DFT results

When C10H24AlN3 (P-1) is calculated with HSE06 hybrid DFT, the computed band gap Eg is 5.59 eV.
We ran r2SCAN+rVV10 on RbTlSiSe2S (C2/m) and found that its stiffness matrix element C46 is 0.3 GPa.
We ran GGA-PBEsol on hcp elemental cadmium (P6_3/mmc) (remark: doubtful: it relaxed to a cell whose proportions differ from the given one's by over 8%) and found that its density of states within about 0.2 eV of the Fermi energy is 0.281 states/eV per atom, its average electron speed at the Fermi level is 11.82 10⁵ m/s, its Drude ħω_p (rms average over x, y and z) is 8.103 eV, its unscreened plasma energy in the basal plane is 7.565 eV, its ħω_p,c is 9.085 eV and its orientation-averaged ρλ product is 10.76 10⁻¹⁶ Ω m².
When amorphous Ge–Sb–Se (25 at.% Ge, 35 at.% Sb and 40 at.% Se) is calculated with r2SCAN+rVV10 (remark: a learned potential made the glass; its conductivities tend to be high), the κ_min (Cahill-Pohl, 300 K) is 0.32 W/mK, the Cahill–Pohl κ_min in the high-temperature limit is 0.33 W/mK, the longitudinal speed of sound is 2.64 km/s and the transverse sound speed cT is 1.45 km/s.
We ran r2SCAN+U on CuMnVO4 (Cmcm) and found that its B0 is 121 GPa.
When YBO3 (yttrium orthoborate) (Cmcm) is calculated with r2SCAN meta-GGA, the splitting of the top two valence bands is 0.00 eV.
When HgP (R-3m) is calculated with r2SCAN meta-GGA, the mean atomic volume is 24.2 Å3/atom.
When a nitrogen-on-oxygen substitution in SrGa2O4 (strontium gallate) (P2_1/c) (site 4e at 0.45 0.14 0.47) is calculated with HSE06 hybrid DFT, the zero-phonon line (ZPL) for hole capture at q = -1 is 3.03 eV, the dFC (hole capture, initial charge state -1) is 1.72 eV, the ⟨ħω⟩ (h⁺ capture, initial q = -1) is 42 meV, the lower-bound Huang-Rhys factor for capture of a hole by the defect with charge -1 is 40.7, the classical energy barrier for hole capture by multiphonon emission at charge -1 is 0.25 eV and the PL peak position for radiative hole capture by the -1 charge state is 1.31 eV.
When electrons in CuAlHfS4 (Imma) is calculated with HSE06+SOC, the maximum PF/τ at 300 K is 3.2 ×10¹⁰ W/(m K² s), the maximum PF/τ at 600 K is 10 ×10¹⁰ W/(m K² s) and the maximum PF/τ at 900 K is 20 ×10¹⁰ W/(m K² s).
We ran r2SCAN+U+rVV10 on Mo2OBr2 (C2/m) (remark: not an altermagnet) and found that its current spin polarization along the optimal direction is 0.00 %, its maximum altermagnetic spin splitting is 0.00 eV and its mean altermagnetic spin-splitting energy ⟨ΔE⟩ is 0.000 eV.
When NiTeO4 (P21/c) is calculated with PBE0, the maximum local magnetic moment is 1.72 μ_B, the magnetization is 0.00 T and the energy change from FM to the most stable non-FM ordering is -13 meV per magnetic atom.
When Ga3AlPAs3 (Pmm2) is calculated with r2SCAN meta-GGA (remark: without LO-TO splitting), the highest phonon wavenumber at q = 0 (without LO–TO splitting) is 418 cm⁻¹.